r2SCAN meta-GGA run on Sr₂Cu₃Ga₄Ge (space group P4̄m2, tetragonal) finished: energy above the hull (EAH) = 81 meV per atom, energy of cohesion = 3.40 eV per atom, electronic DOS g(E_F) = 0.38 per eV per atom, bare Sommerfeld coefficient = 9.0 mJ/(mol K²), ρ = 6.24 g cm⁻³
r2SCAN meta-GGA run on Na₅Tl₂O₅ (space group C2/m, monoclinic) finished: energy above the hull (EAH) = 69 meV per atom, energy of cohesion = 3.19 eV per atom, electronic DOS g(E_F) = 0.10 per eV per atom, bare Sommerfeld coefficient = 2.8 mJ/(mol K²), ρ = 5.71 g cm⁻³, formation enthalpy with spin-orbit coupling = -1.197 eV per atom
r2SCAN meta-GGA run on VWB₃ (space group Cmcm, orthorhombic) finished: energy above the hull (EAH) = 23 meV per atom, energy of cohesion = 6.84 eV per atom, electronic DOS g(E_F) = 0.36 per eV per atom, bare Sommerfeld coefficient = 4.25 mJ/(mol K²), ρ = 10.04 g cm⁻³, formation enthalpy with spin-orbit coupling = -0.590 eV per atom
r2SCAN meta-GGA run on Pd₂Pt₃Cu (space group P3̄m1, trigonal) finished: energy above the hull (EAH) = 13 meV per atom, energy of cohesion = 4.94 eV per atom, electronic DOS g(E_F) = 1.42 per eV per atom, bare Sommerfeld coefficient = 20.04 mJ/(mol K²), ρ = 16.33 g cm⁻³, formation enthalpy with spin-orbit coupling = -0.086 eV per atom
r2SCAN meta-GGA run on Cu6GaAl3 (space group P21/m) finished: energy above the hull (EAH) = 26 meV per atom, energy of cohesion = 3.88 eV per atom, electronic DOS g(E_F) = 0.23 per eV per atom, bare Sommerfeld coefficient = 5.4 mJ/(mol K²), ρ = 6.99 g cm⁻³
r2SCAN meta-GGA run on Mg₅InGa₂ (space group Imm2, orthorhombic) finished: energy above the hull (EAH) = 66 meV per atom, energy of cohesion = 2.17 eV per atom, electronic DOS g(E_F) = 0.37 per eV per atom, bare Sommerfeld coefficient = 7.04 mJ/(mol K²), ρ = 3.80 g cm⁻³
r2SCAN meta-GGA run on HfZr₂N (space group Immm, orthorhombic) finished: energy above the hull (EAH) = 31 meV per atom, energy of cohesion = 6.65 eV per atom, electronic DOS g(E_F) = 0.45 per eV per atom, bare Sommerfeld coefficient = 4.28 mJ/(mol K²), ρ = 8.59 g cm⁻³, formation enthalpy with spin-orbit coupling = -1.014 eV per atom
r2SCAN meta-GGA run on Ca2In4Sn3 (space group C2/m) finished: energy above the hull (EAH) = 109 meV per atom, energy of cohesion = 2.90 eV per atom, electronic DOS g(E_F) = 0.51 per eV per atom, bare Sommerfeld coefficient = 10.80 mJ/(mol K²), ρ = 6.14 g cm⁻³, formation enthalpy with spin-orbit coupling = -0.288 eV per atom
r2SCAN meta-GGA run on Y4SeS2 (space group R-3m) finished: energy above the hull (EAH) = 0.0 meV per atom, energy of cohesion = 5.44 eV per atom, electronic DOS g(E_F) = 0.41 per eV per atom, bare Sommerfeld coefficient = 6.72 mJ/(mol K²), ρ = 4.89 g cm⁻³
r2SCAN meta-GGA run on Y2HfAlN (space group P4/mmm) finished: energy above the hull (EAH) = 115 meV per atom, energy of cohesion = 5.54 eV per atom, electronic DOS g(E_F) = 0.67 per eV per atom, bare Sommerfeld coefficient = 7.90 mJ/(mol K²), ρ = 6.58 g cm⁻³, formation enthalpy with spin-orbit coupling = -0.940 eV per atom
r2SCAN meta-GGA run on FeNiSi (space group P6₃/mmc, hexagonal) finished: energy above the hull (EAH) = 41 meV per atom, energy of cohesion = 5.01 eV per atom, electronic DOS g(E_F) = 0.49 per eV per atom, bare Sommerfeld coefficient = 3.48 mJ/(mol K²), ρ = 7.07 g cm⁻³
r2SCAN meta-GGA run on CoPt₂ (space group Cmcm, orthorhombic) finished: energy above the hull (EAH) = 114 meV per atom, energy of cohesion = 5.40 eV per atom, electronic DOS g(E_F) = 0.95 per eV per atom, bare Sommerfeld coefficient = 6.72 mJ/(mol K²), ρ = 17.53 g cm⁻³, formation enthalpy with spin-orbit coupling = -0.025 eV per atom
r2SCAN+rVV10 run on Hg12SnF7 (space group P1) finished: energy above the hull (EAH) = 69 meV per atom, energy of cohesion = 1.98 eV per atom, electronic DOS g(E_F) = 0.09 per eV per atom, bare Sommerfeld coefficient = 4.4 mJ/(mol K²), ρ = 10.34 g cm⁻³, formation enthalpy with spin-orbit coupling = -1.034 eV per atom
r2SCAN+rVV10 run on AuSn₃Te₂ (space group I4/mmm, tetragonal) finished: energy above the hull (EAH) = 77 meV per atom, energy of cohesion = 3.36 eV per atom, electronic DOS g(E_F) = 0.35 per eV per atom, bare Sommerfeld coefficient = 5.04 mJ/(mol K²), ρ = 8.00 g cm⁻³, formation enthalpy with spin-orbit coupling = -0.148 eV per atom
r2SCAN meta-GGA run on SrPt₂Ga₂ (space group I4/mmm, tetragonal) finished: energy above the hull (EAH) = 64 meV per atom, energy of cohesion = 4.64 eV per atom, electronic DOS g(E_F) = 0.38 per eV per atom, bare Sommerfeld coefficient = 4.50 mJ/(mol K²), ρ = 10.53 g cm⁻³, formation enthalpy with spin-orbit coupling = -0.851 eV per atom
r2SCAN+rVV10 run on Y₂SbTe (space group R3̄m, rhombohedral) finished: energy above the hull (EAH) = 0.0 meV per atom, energy of cohesion = 5.02 eV per atom, electronic DOS g(E_F) = 0.39 per eV per atom, bare Sommerfeld coefficient = 3.68 mJ/(mol K²), ρ = 6.05 g cm⁻³, formation enthalpy with spin-orbit coupling = -1.523 eV per atom
r2SCAN meta-GGA run on Ti4C2BiSb (space group P-6m2) finished: energy above the hull (EAH) = 47 meV per atom, energy of cohesion = 5.54 eV per atom, electronic DOS g(E_F) = 0.70 per eV per atom, bare Sommerfeld coefficient = 13.12 mJ/(mol K²), ρ = 7.36 g cm⁻³, formation enthalpy with spin-orbit coupling = -0.681 eV per atom
r2SCAN meta-GGA run on Hf₂RuIr (space group P4/mmm, tetragonal) finished: energy above the hull (EAH) = 55 meV per atom, energy of cohesion = 7.44 eV per atom, electronic DOS g(E_F) = 0.53 per eV per atom, bare Sommerfeld coefficient = 5.04 mJ/(mol K²), ρ = 15.77 g cm⁻³, formation enthalpy with spin-orbit coupling = -0.909 eV per atom
r2SCAN meta-GGA run on FeNi₂RhN (space group P4/mmm, tetragonal) finished: energy above the hull (EAH) = 59 meV per atom, energy of cohesion = 4.89 eV per atom, electronic DOS g(E_F) = 0.78 per eV per atom, bare Sommerfeld coefficient = 9.15 mJ/(mol K²), ρ = 8.88 g cm⁻³
r2SCAN meta-GGA run on TiNb₂Au (space group P4mm, tetragonal) finished: energy above the hull (EAH) = 67 meV per atom, energy of cohesion = 5.42 eV per atom, electronic DOS g(E_F) = 0.89 per eV per atom, bare Sommerfeld coefficient = 8.40 mJ/(mol K²), ρ = 10.24 g cm⁻³, formation enthalpy with spin-orbit coupling = -0.201 eV per atom
r2SCAN meta-GGA run on Ba₃CaMg (space group Pm3̄m, cubic) finished: energy above the hull (EAH) = 75 meV per atom, energy of cohesion = 1.95 eV per atom, electronic DOS g(E_F) = 0.97 per eV per atom, bare Sommerfeld coefficient = 11.40 mJ/(mol K²), ρ = 3.05 g cm⁻³
r2SCAN+rVV10 run on BaNiScTe₃ (space group C2/m, monoclinic) finished: energy above the hull (EAH) = 70 meV per atom, energy of cohesion = 4.43 eV per atom, electronic DOS g(E_F) = 0.30 per eV per atom, bare Sommerfeld coefficient = 4.20 mJ/(mol K²), ρ = 6.06 g cm⁻³, formation enthalpy with spin-orbit coupling = -1.282 eV per atom
r2SCAN meta-GGA run on Ba₃AmRu₂O₉ (space group P6₃/mmc, hexagonal) finished: energy above the hull (EAH) = 0.0 meV per atom, energy of cohesion = 5.51 eV per atom, electronic DOS g(E_F) = 0.13 per eV per atom, bare Sommerfeld coefficient = 4.5 mJ/(mol K²), ρ = 7.46 g cm⁻³
r2SCAN+rVV10 run on Na2CrTi2Te6 (space group P-1) finished: energy above the hull (EAH) = 22 meV per atom, energy of cohesion = 3.64 eV per atom, electronic DOS g(E_F) = 0.05 per eV per atom, bare Sommerfeld coefficient = 1.3 mJ/(mol K²), ρ = 5.21 g cm⁻³, formation enthalpy with spin-orbit coupling = -0.829 eV per atom